Simulation summary

Compound & Space group & Case & Method & Remark & Result & measured \\
\hline
MoFe2Ru3 & R-3m & - & r2SCAN & - & magnetic moment 0.46 μB per atom & - \\
NiPtSi$_{2}$ & P2$_{1}$/m, monoclinic & Pt 4f core level, reference: platinum, in space group 225 & r2SCAN & - & binding energy from the Fermi level 73.06 eV; binding energy shift 1.99 eV; initial state part of the shift 1.20 eV; screening part of the shift 0.79 eV & - \\
YbCuSb & P63/mmc & - & r2SCAN & - & mean Bader basin volume (Yb) 17.1 Å³; mean Bader basin volume (Cu) 17.7 Å³; mean Bader basin volume (Sb) 32.1 Å³ & - \\
Fr$_{2}$LiEuBr$_{6}$ & Fm$\bar{3}$m, cubic & - & r2SCAN+rVV10 & - & electrons per atom (filled shells, Eu 5d) 1.8; electrons per atom (filled shells, Eu 4f) 6.4; band centre from the valence band top (filled shells, Eu 4f) -1.05 eV; electrons per atom (filled shells, Br 4p) 5.5; band centre from the valence band top (filled shells, Br 4p) -1.12 eV & - \\
Cs$_{2}$PdBiSb & Amm2, orthorhombic & (1,1) superlattice & PBEsol & - & volume 38.8 Å³ per atom & - \\
AlP(100)/CaCl$_{2}$(010) heterostructure & - & - & r2SCAN+rVV10 with HSE06 band edges & - & valence offset (film less substrate) 2.15 eV; conduction offset (film less substrate) -2.63 eV & - \\
RhCuAl$_{6}$ & Fm$\bar{3}$m, cubic & - & r2SCAN & doubtful & density of states within about 0.2 eV of the Fermi level 0.371 states/eV per atom & - \\
Sb$_{2}$TeSe$_{2}$ & R3m, rhombohedral & - & r2SCAN+rVV10 shifted to the HSE06 gap & - & calculated onset above band gap 0.01 eV; onset of direct absorption at 10 per μm 1.12 eV; direct absorption at 589 nm 73 per μm; efficiency of an ideal solar cell 0.5 μm thick by direct absorption 20.5 % & - \\
HfTiNi & Cmcm, orthorhombic & - & r2SCAN & metallic, and in good metals electrons carry most of the heat & bulk over shear modulus 3.29; longitudinal sound speed 4.53 km/s; transverse sound speed 2.11 km/s; mean sound speed 2.37 km/s; Debye temperature 280 K; minimum lattice thermal conductivity 0.76 W/(m K) & - \\
LuCo$_{3}$B$_{2}$ & P6/mmm, hexagonal & - & HSEsol & - & formation energy -0.35 eV per atom & - \\
Cr2GaC & P63/mmc & - & optB86b-vdW & - & isotropic shear modulus 120 GPa; isotropic Young's modulus 294 GPa; isotropic Poisson's ratio 0.225; elastic constant C11 322 GPa; elastic constant C12 80.7 GPa; elastic constant C13 119 GPa & - \\
Si (elemental silicon) & C2/m, monoclinic & +2% uniaxial strain parallel to [100] & PBEsol & without LO-TO splitting & highest zone-center phonon 529 cm⁻¹ & unstrained Si (diamond, Fd-3m): highest zone-centre phonon = 520.2 cm⁻¹ (single crystal, 298 K, Raman scattering) \\
NbHgI$_{4}$ & C2/m, monoclinic & - & r2SCAN+D3(BJ) & - & lowest optical phonon at the zone centre (negative if imaginary) 27.00 cm⁻¹ & - \\
Ti$_{3}$Ru$_{2}$O$_{11}$ & C2/c, monoclinic & - & r2SCAN & - & formation energy -2.31 eV per atom & - \\
LaBeB$_{3}$O$_{7}$ & Pc, monoclinic & temperature: 300 & r2SCAN & - & lattice thermal conductivity in its best direction at 300 K by the Boltzmann equation in r2SCAN 10.79 W/(m K); mean lattice thermal conductivity with one isotope of each element at 300 K by the Boltzmann equation in r2SCAN 9.49 W/(m K); share of the heat-carrying phonons' scattering that is by four-phonon collisions at 300 K by the Boltzmann equation in r2SCAN 3.9 %; free path beyond which half of the heat is carried at 300 K by the Boltzmann equation in r2SCAN 43.3 nm; lattice thermal conductivity along a at 300 K by the Boltzmann equation in r2SCAN 7.60 W/(m K); lattice thermal conductivity along b at 300 K by the Boltzmann equation in r2SCAN 10.79 W/(m K) & - \\
HgBe$_{4}$STe$_{4}$ & R3m, rhombohedral & - & PBEsol & - & elastic constant C13 32.56 GPa; elastic constant C33 134.1 GPa; elastic constant C44 26.05 GPa; Poisson's ratio (Hill average) 0.282; longitudinal speed of sound in a polycrystal 4.114 km/s; transverse speed of sound in a polycrystal 2.268 km/s & - \\
Ba$_{2}$Pt$_{6}$GaAl & R$\bar{3}$m, rhombohedral & - & r2SCAN & - & interband ε2 (0.5 eV) 52; interband ε2 (0.75 eV) 41; interband ε2 (1 eV) 30; interband ε2 (1.25 eV) 23; interband ε2 (1.5 eV) 31; interband ε2 (2 eV) 18 & - \\
ordered Ba$_{0.5}$Sr$_{0.5}$Si & Amm2, orthorhombic & - & r2SCAN & - & resistivity times mean free path along worst axis 118 ×10⁻¹⁶ Ω m² & - \\
LaAg4In8 & I4/mmm & - & r2SCAN & - & bulk modulus 64 GPa & - \\
RbCaScS$_{3}$ & P2$_{1}$/m, monoclinic & - & HSE06 & - & calculated least direct gap 2.89 eV & - \\
BeSiN$_{2}$(100)/TiO$_{2}$(100) (P4$_{2}$/mnm) heterostructure & - & - & r2SCAN+rVV10 with HSE06 band edges & - & valence offset (film less substrate) 0.363 eV; conduction offset (film less substrate) 3.49 eV & - \\
Tb$_{3}$CuAl$_{3}$Ge$_{2}$ & P$\bar{6}$2m, hexagonal & - & r2SCAN & - & elastic constant (C11) 139 GPa; elastic constant (C12) 61.4 GPa; elastic constant (C13) 59.8 GPa; elastic constant (C33) 174 GPa; elastic constant (C44) 85.8 GPa & - \\
Ba3Mg2Ag4 & C2/m & - & r2SCAN & - & nearest neighbours (Mg–Ag) 2.87 Å; nearest neighbours (Ba–Ag) 3.36 Å & - \\
Al2BiAs & I-42d & - & r2SCAN+rVV10 & - & lattice thermal conductivity in its best direction at 300 K by the Boltzmann equation in r2SCAN 20.35 W/(m K) & - \\